DFT results

We ran r2SCAN meta-GGA on Ca3Ni6Zn2 (Im-3m) and found that its elastic constant (C11) is 133 GPa, its elastic constant (C12) is 64.4 GPa and its elastic constant (C44) is 55.3 GPa.
When SrAl₂Si₂ (Pnma) is calculated with r2SCAN meta-GGA, the mean Bader charge (Sr) is 1.42 e, the mean Bader charge (Al) is 1.76 e and the mean Bader charge (Si) is -2.47 e.
When Sc₇Co₂Se₂ (Imm2) is calculated with DFT-LDA, the density of states within about 0.4 eV of the Fermi level is 0.901 states/eV per atom.
We ran r2SCAN meta-GGA on MgZrGa (I4/mmm) and found that its calculated band gap is 0.00 eV.
When P-4m2 AlInP2(112) [zincblende (110)] on P-4m2 Ga2AsP(112) [zincblende (110)], fit 2 is calculated with r2SCAN+rVV10 (remark: not checked against measurements), the valence offset (film less substrate) is -0.38 eV and the conduction offset (film less substrate) is 0.03 eV.
We ran r2SCAN+rVV10 with HSE06 band edges on scheelite-type HfGeO₄(112) covered by Sb(0001) and found that its electron barrier is 3.01 eV.
When FeNiAs (Pm) is calculated with r2SCAN meta-GGA (remark: has imaginary modes; may be too low, without LO-TO splitting), the highest phonon frequency is 314 cm-1.
When Zn₅S₄Te (R3m) (3 GPa) is calculated with WC, the volume is 20.4 Å³/atom.
When MgIn₂Te₄ (R-3m) (at a temperature of 300 K) is calculated with r2SCAN+rVV10, the frequency below which heat is carried in 100 nm grains (50%) is 40 cm-1 and the frequency below which heat is carried in 100 nm grains (90%) is 65 cm-1.
We ran r2SCAN meta-GGA on Ca₂PdIn₈ (P4/mmm) and found that its bulk modulus is 51 GPa.
When R-3c Zr3O(0001) on Fm-3m CoSi2(111) is calculated with r2SCAN+rVV10, the work of separation is 4.07 J/m², the shortest distance across is 2.51 Å and the contact potential is -0.86 eV.
When Si₂GeP₄ (Imma) is calculated with HISS, the calculated band gap is 0.00 eV.